Computed values

| formula | space group | system | functional | remark | substitution energy E$_{sub}$ [eV] |
|---|---|---|---|---|---|
| MgLaNi2P2 | P-3m1 | Li substituting for Mg, 1 in 4 | DFT-HSE06 | - | -0.03 |
| tetragonal NiAu$_{3}$ | P4/mmm | $\mathrm{Li_{Au}}$ center (next to 12 Au), substitution level 1/24 | PET-OMat-S (machine-learned potential) | - | -1.40 |
| monoclinic Y$_{3}$Pt$_{2}$Ni | P2$_{1}$/m | $\mathrm{Sc_{Y}}$ center (next to 1 Ni and 6 Pt), substitution level 1/12 | r²SCAN+SOC | doubtful: it includes the strain energy of another functional's geometry | 0.17 |
| orthorhombic InGaSb$_{2}$ | C222 | $\mathrm{Cd_{In}}$ center, substitution level 1/8 | PET-OMat-S (machine-learned potential) | - | 0.09 |
| orthorhombic Ca$_{5}$Ge$_{3}$O | Fmmm | $\mathrm{Ga_{Ge}}$ center (site 3 of 3), substitution level 1/12 | PET-MAD-S 1.6 (machine-learned potential) | - | 0.39 |
| hexagonal TiIrGe | P$\bar{6}$m2 | $\mathrm{Ga_{Ge}}$ center, substitution level 1/12 | r²SCAN+D3(BJ)+SOC | - | -0.01 |
| Ca4Ag2InGa | R-3m | Si substituting for Ga, 1 in 4 | r²SCAN+SOC | doubtful: it includes the strain energy of another functional's geometry | -0.07 |
| cubic Cr | Pm$\bar{3}$n | $\mathrm{Al_{Cr}}$ center (12-fold site), substitution level 1/32 | DFT-HSE06 | - | 0.15 |
| trigonal GdIrIn | P31m | $\mathrm{Rh_{Ir}}$ center (next to 6 Gd and 3 In), substitution level 1/9 | PET-OMat-S (machine-learned potential) | - | -0.03 |
| ferroelectric LiTaO$_{3}$ | - | $\mathrm{S_{O}}$ center, substitution level 1/24 | MACE-MPA-0 (machine-learned potential) | - | 4.83 |
| orthorhombic SnGeSi$_{6}$ | Amm2 | $\mathrm{In_{Ge}}$ center, substitution level 1/4 | DFT-HSE06 | doubtful | 0.98 |
| Al2B4N5As | R3 | Cd substituting for Al (site 2 of 2), 1 in 8 | DFT-HSE06 | doubtful: it includes the strain energy of another functional's geometry | 6.17 |
| monoclinic Sr$_{2}$Cu$_{2}$Zn | C2/m | $\mathrm{Li_{Cu}}$ center, substitution level 1/14 | SOGGA | doubtful: it includes the strain energy of another functional's geometry | 0.11 |
| Mg2Cu3Ge | P63/mmc | Fe substituting for Cu, 1 in 18 | DFT-r2SCAN | - | 0.71 |
| monoclinic In$_{5}$Al$_{3}$As$_{2}$Sb$_{6}$ | Pm | $\mathrm{Se_{Sb}}$ center (site 1 of 6), substitution level 1/12 | SOGGA | doubtful | -0.37 |
| monoclinic Ti$_{5}$NbCo$_{6}$ | C2/m | $\mathrm{Ir_{Co}}$ center (next to 5 Co, 2 Nb and 6 Ti), substitution level 1/12 | DFT-HSE06 | doubtful: the cell isn't fully relaxed | -1.78 |
| orthorhombic AuTlSb | Pna2$_{1}$ | $\mathrm{Pb_{Tl}}$ center (site 2 of 2), substitution level 1/8 | DFT-r2SCAN | - | 0.28 |
| orthorhombic CaMgGe | Pnma | $\mathrm{P_{Ge}}$ center, substitution level 1/8 | DFT-HSE06 | doubtful: it includes the strain energy of another functional's geometry | -0.50 |
| MgCd5SeTe5 | Pm | P substituting for Te (site 1 of 5), 1 in 10 | DFT-PBEsol | - | 1.44 |
| cubic Ti$_{3}$Sn | Pm$\bar{3}$m | $\mathrm{Sb_{Sn}}$ center, substitution level 1/8 | r²SCAN+SOC | - | -0.35 |
| rhombohedral PbSnS$_{2}$ | R$\bar{3}$m | $\mathrm{Cu_{Sn}}$ center, substitution level 1/8 | DFT-HSE06 | - | 0.57 |
| eulytite (Bi$_{4}$Si$_{3}$O$_{12}$) | - | $\mathrm{Ag_{Si}}$ center, substitution level 1/6 | r²SCAN+rVV10 | - | 11.76 |
| tetragonal La$_{2}$ZnGa$_{3}$Al$_{4}$ | P$\bar{4}$m2 | $\mathrm{Si_{Ga}}$ center (5-fold site), substitution level 1/12 | r²SCAN+SOC | doubtful: it includes the strain energy of another functional's geometry | 0.48 |
| Mg2ScTi3S8 | R-3m | Se substituting for S (next to 1 Mg and 3 Ti), 1 in 16 | DFT (LDA) | doubtful: it includes the strain energy of another functional's geometry | 0.62 |
| Heusler MnFe2Al | Fm-3m | Ni substituting for Mn, 1 in 8 | DFT-r2SCAN | not the ground state; doubtful | -0.26 |
| A15 V3Au | Pm-3n | As substituting for Au, 1 in 8 | r²SCAN+SOC | - | -1.80 |
| monoclinic Hf$_{3}$ZrN$_{2}$ | C2/m | $\mathrm{C_{N}}$ center (next to 4 Hf and 2 Zr), substitution level 1/12 | DFT-r2SCAN | - | 1.80 |
| hexagonal CaMg$_{6}$La | P$\bar{6}$m2 | $\mathrm{Pb_{Mg}}$ center (site 1 of 2), substitution level 1/36 | DFT-PBEsol | - | -0.90 |
| hexagonal Ti$_{5}$CuSb$_{3}$ | P6$_{3}$/mcm | $\mathrm{As_{Sb}}$ center, substitution level 1/12 | SevenNet-l3i5 (machine-learned potential) | - | -0.63 |
| trigonal Ga$_{5}$Al$_{3}$N$_{5}$P$_{3}$ | P3m1 | $\mathrm{In_{Ga}}$ center (site 4 of 5), substitution level 1/15 | r²SCAN+SOC | - | 1.76 |
| rhombohedral Ba$_{2}$Pt$_{6}$GaGe | R$\bar{3}$m | $\mathrm{K_{Ba}}$ center, substitution level 1/6 | DFT-PBEsol | - | 1.88 |
| orthorhombic Rh$_{5}$PdSe$_{8}$ | F222 | $\mathrm{I_{Se}}$ center (next to 1 Pd and 3 Rh), substitution level 1/16 | SevenNet-0 (machine-learned potential) | - | 0.55 |